Calculated properties

PET-OMAD-S (machine-learned potential) predicts that rhombohedral LiYS2 (R-3m) has a formation energy from the elements of -1.92 eV/atom.
LDA gives monoclinic SnGe3Se2Te2 (Cm) (remark: doubtful: it includes the strain energy of another functional's geometry) a formation energy from the elements of -0.20 eV/atom.